Within r2SCAN+rVV10, RbIBr2 [P21/m] is found to have a crystal density of 4.09 g/cm³, a formation energy ΔE$_{cp}$ relative to the most competing phases of 35 meV/atom and a cohesion energy of 2.37 eV per atom. In the lab, RbIBr2 (phase not stated) shows a density of 3.84 g/cm³.

Within r2SCAN+U, vanadium(IV) oxide(M1) is found to have a calculated minimum direct band gap of 1.09 eV.

Within r²SCAN, BaLuFe3O7 [P312] is found to have a crystal density of 5.75 g/cm³, a formation energy ΔE$_{cp}$ relative to the most competing phases of 8 meV/atom and a cohesion energy of 5.76 eV per atom.

Ce$_{3}$Li$_{2}$O$_{4}$P$_{2}$ [#139] was studied in r²SCAN, where its ΔE$_{f}$ equals -2.57 eV per atom.

Y3Ni2Ge3Si [Cm] was studied in r²SCAN, where its magnetization M equals 0.00 μB/atom.

Within PBEsol, ordered Mg$_{0.5}$Hg$_{0.5}$S [#115] is found to have a minimum optical phonon frequency ω$_{min}$ at the Γ point (imaginary modes negative) of 51.13 cm^-1.

TlOCl [Pmmn] was studied in r²SCAN, where its calculated difference between the minimum direct gap and the fundamental band gap of the freestanding monolayer equals 0.32 eV, its IP of the freestanding monolayer equals 7.82 eV, its vacuum potential step across an isolated monolayer equals 0.00 eV, its calculated bandgap difference ΔE$_{g}$ (isolated layer minus bulk crystal) equals 0.28 eV and its net sheet magnetisation of a free-standing layer equals 0 μB per nm².

Sr2Sb2O2Se3 [C2/c] was studied in r²SCAN, where its magnetization M equals 0.00 μB/atom.

C$_{3}$Si$_{2}$W [#119] was studied in PET-OMAD-S (machine-learned potential), where its ΔE$_{f}$ equals 0.20 eV per atom.

Within r²SCAN, F$_{3}$Li$_{2}$Na [#36] is found to have a crystal density of 2.28 g/cm³, a formation energy ΔE$_{cp}$ relative to the most competing phases of 53 meV/atom and a cohesion energy of 4.19 eV per atom.

BeF$_{5}$K$_{3}$ [#140] was studied in r2SCAN+rVV10 (remark: without LO-TO splitting), where its highest-frequency Γ mode without LO–TO splitting equals 845 cm^-1.

Na3AgO [Pm-3m] was studied in r²SCAN, where its ν$_{H}$ equals 0.235, its polycrystalline longitudinal sound velocity equals 4.655 km/s, its shear sound speed (polycrystalline) equals 2.741 km/s and its Debye temperature from elastic constants equals 337.1 K.

Within r²SCAN, B1 lanthanum monosulphide (-0.8% (001) biaxial strain) (remark: without LO-TO splitting) is found to have a highest-frequency Γ mode without LO–TO splitting of 269 cm^-1.

rutile MoO2 [P42/mnm] was studied in r2SCAN+U, where its crystal density equals 6.13 g/cm³, its formation energy ΔE$_{cp}$ relative to the most competing phases equals -95 meV/atom and its density of states at the Fermi energy equals 0.10 per eV per atom. In the lab, MoO2 (P21/c) shows a density of 6.4 g/cm³ (283 K).

Within PBEsol, N$_{8}$P$_{2}$Th$_{2}$TiZn [#5] is found to have a crystal density of 7.45 g/cm³.

CuDyMg [#189] was studied in r²SCAN, where its crystal density equals 6.60 g/cm³, its formation energy ΔE$_{cp}$ relative to the most competing phases equals 0 meV/atom and its density of states at the Fermi energy equals 0.73 per eV per atom.

AgCsO [#139] was studied in r2SCAN+rVV10, where its crystal density equals 5.42 g/cm³, its formation energy ΔE$_{cp}$ relative to the most competing phases equals -45 meV/atom and its cohesion energy equals 3.15 eV per atom. When AgCsO (KAgO type, I-4) is measured, the density is 5.26 g/cm³ (X-ray density).

Within PBEsol, γ-MoC [P-6m2] (+1.5% uniaxial strain along [11-20]) is found to have a mean density of states in a window of roughly ±0.2 eV centred on E$_{F}$ of 0.212 states/eV per atom, an average band velocity magnitude at E$_{F}$ of 5.702 10⁵ m/s, a polarization-averaged intraband plasma energy of 4.277 eV, a direction-averaged ρλ of 16.15 10⁻¹⁶ Ω m², a ΔE vs. the undeformed cell of 3.917 meV/atom and a uniaxial stress (+ tensile, − compressive) of 7.982 GPa.

EuLi$_{3}$MoN$_{4}$ [#23] was studied in r²SCAN, where its crystal density equals 5.01 g/cm³, its cohesion energy equals 4.28 eV per atom and its density of states at the Fermi energy equals 0.25 per eV per atom.

C$_{2}$HfSi [#156] was studied in LDA, where its electron effective mass equals 0.32 m0.

Within r²SCAN, H2PbCr2As2O10 [C2/m] is found to have a calculated bandgap energy of 1.66 eV.

Within r²SCAN, Cs2K2PdPt [P-6m2] is found to have a crystal density of 5.05 g/cm³, a formation energy ΔE$_{cp}$ relative to the most competing phases of 118 meV/atom and a cohesion energy of 2.12 eV per atom.

In2AlSb3 [Imm2] was studied in PBEsol (remark: without LO-TO splitting), where its highest-frequency Γ mode without LO–TO splitting equals 300 cm^-1.

Cu$_{2}$Se$_{2}$Sr [#139] was studied in LDA (remark: without LO-TO splitting), where its highest-frequency Γ mode without LO–TO splitting equals 195 cm^-1.

BaHgGa [P63/mmc] was studied in r2SCAN+rVV10, where its crystal density equals 7.51 g/cm³, its formation energy ΔE$_{cp}$ relative to the most competing phases equals 73 meV/atom, its cohesion energy equals 2.52 eV per atom and its density of states at the Fermi energy equals 0.52 per eV per atom.

Ca$_{2}$Cl$_{5}$Cu [#12] was studied in r2SCAN+rVV10, where its calculated bandgap energy equals 3.67 eV.

Within HSE06, Cl$_{3}$Rb$_{4}$SbZn [#31] is found to have a ΔE$_{f}$ of -1.50 eV per atom.

Within PBE+D3(BJ), fluorite-type strontium dichloride [#225] ((001) biaxial strain, ε$_{∥}$ = +3%, ε$_{⊥}$ = 0) is found to have a minimum optical phonon frequency ω$_{min}$ at the Γ point (imaginary modes negative) of 117.2 cm^-1.

SnTe$_{4}$Tl$_{2}$Zn [#121] was studied in r2SCAN+rVV10, where its ΔE$_{f}$ equals -0.37 eV per atom.

AlB$_{2}$N$_{3}$ [#44] was studied in PBEsol (remark: doubtful), where its hole effective mass m$_{h}$* harmonically averaged over directions equals 0.759 m0.

Within r2SCAN+U, cobaltous oxide [#186] is found to have a crystal density of 5.23 g/cm³ and a formation energy ΔE$_{cp}$ relative to the most competing phases of -85 meV/atom. Measurements on CoO (fcc, Fm-3m) find a density of 6.45 g/cm³.

CInTi$_{2}$ MAX phase (under 7.5 GPa pressure) was studied in PBE, where its mean density of states in a window of roughly ±0.2 eV centred on E$_{F}$ equals 0.298 states/eV per atom.